DFT results

| crystal | symmetry | system | theory | result |
|---|---|---|---|---|
| MgHfPd2Bi2 | I-42d | - | DFT-HSE06 | theoretical band gap in the presence of spin-orbit coupling 0.00 eV |
| Ca3 Fe2 Sn7 | No. 65 | - | DFT-r2SCAN | theoretical band gap in the presence of spin-orbit coupling 0.00 eV |
| Ni2 Pd1 Te6 | No. 162 | - | DFT-HSE06 | theoretical band gap in the presence of spin-orbit coupling 0.00 eV |
| Hf2 Pd1 Zr1 | No. 123 | - | DFT-r2SCAN | theoretical band gap in the presence of spin-orbit coupling 0.00 eV |
| ZnGeP0.214As1.786 | No. 122 | random substitutional alloy | DFT-HSE06 | theoretical band gap in the presence of spin-orbit coupling 1.10 eV |
| Mg1 Ru2 Sb2 | No. 139 | - | DFT-r2SCAN | theoretical band gap in the presence of spin-orbit coupling 0.00 eV |
| Ba6PtAu2Zn | R3 | - | DFT-r2SCAN | theoretical band gap in the presence of spin-orbit coupling 0.00 eV |
| Au4 Ca1 Pd7 | No. 2 | - | DFT-r2SCAN | theoretical band gap in the presence of spin-orbit coupling 0.00 eV |
| Ir1 La1 Sr2 | No. 156 | - | DFT-r2SCAN | theoretical band gap in the presence of spin-orbit coupling 0.00 eV |
| Ba2V1.5As0.5O7 | No. 2 | random substitutional alloy | DFT-HSE06 | theoretical band gap in the presence of spin-orbit coupling 5.18 eV |
| Ba4 O12 Ta2 Ti1 Zn1 | No. 141 | - | DFT-HSE06 | theoretical band gap in the presence of spin-orbit coupling 3.72 eV |
| Au3 Ca2 Y1 | No. 65 | - | DFT-r2SCAN | theoretical band gap in the presence of spin-orbit coupling 0.00 eV |
| MoTe1.267S0.733 | No. 194 | random substitutional alloy | DFT-HSE06 | theoretical band gap in the presence of spin-orbit coupling 1.31 eV; theoretical smallest direct band-gap energy E_g,dir 1.58 eV; theoretical bandgap bowing coefficient b 0.05 eV |
| Nb1 Te1 Ti2 | No. 123 | - | DFT-r2SCAN | theoretical band gap in the presence of spin-orbit coupling 0.00 eV |
| Ba2Zn4Sn3Bi | P-4m2 | - | DFT-r2SCAN | theoretical band gap in the presence of spin-orbit coupling 0.00 eV |
| Au2 In1 Yb1 | No. 225 | - | DFT-r2SCAN | theoretical band gap in the presence of spin-orbit coupling 0.00 eV |
| Ag2 Ba1 Sn1 Te4 | No. 23 | - | DFT-HSE06 | theoretical band gap in the presence of spin-orbit coupling 0.19 eV |
| Bi1 Ca2 O4 | No. 55 | - | DFT-HSE06 | theoretical band gap in the presence of spin-orbit coupling 0.00 eV |
| Al1 Ge2 La1 Pt1 | No. 107 | - | DFT-r2SCAN | theoretical band gap in the presence of spin-orbit coupling 0.00 eV |
| Ag5 Au1 Pd6 | No. 65 | - | DFT-r2SCAN | theoretical band gap in the presence of spin-orbit coupling 0.00 eV |
| Y6Ge2AsTe3 | C2/m | - | r2SCAN+rVV10 | theoretical band gap in the presence of spin-orbit coupling 0.00 eV |
| Ag2SbTeSe2 | Cmc21 | - | DFT-HSE06 | theoretical band gap in the presence of spin-orbit coupling 0.00 eV |
| Y3IrC4 | Immm | - | DFT-r2SCAN | theoretical band gap in the presence of spin-orbit coupling 0.00 eV |
| Mg1 Sb3 Zn3 | No. 148 | - | DFT-HSE06 | theoretical band gap in the presence of spin-orbit coupling 0.00 eV |
| Te1 Ti2 | No. 139 | - | DFT-r2SCAN | theoretical band gap in the presence of spin-orbit coupling 0.00 eV |
| Ca8 Pd2 Pt1 | No. 8 | - | DFT-r2SCAN | theoretical band gap in the presence of spin-orbit coupling 0.00 eV |
| CuAl0.9In0.1Te2 | No. 122 | random substitutional alloy | DFT-HSE06 | theoretical band gap in the presence of spin-orbit coupling 1.87 eV; theoretical bandgap bowing coefficient b 1.34 eV |
| Nb1 O4 Tl3 | No. 31 | - | DFT-HSE06 | theoretical band gap in the presence of spin-orbit coupling 2.85 eV; energy above the convex hull of competing phases 25 meV atom⁻¹ |
| Ir6 Ru1 V3 | No. 11 | - | DFT-r2SCAN | theoretical band gap in the presence of spin-orbit coupling 0.00 eV |
| Au6 Ba1 Sb4 | No. 174 | - | DFT-r2SCAN | theoretical band gap in the presence of spin-orbit coupling 0.00 eV |
| Nb1 Ru1 Ta4 | No. 123 | - | DFT-r2SCAN | theoretical band gap in the presence of spin-orbit coupling 0.00 eV |
| Ba1 Cu1 In5 Pt1 | No. 44 | - | DFT-r2SCAN | theoretical band gap in the presence of spin-orbit coupling 0.00 eV |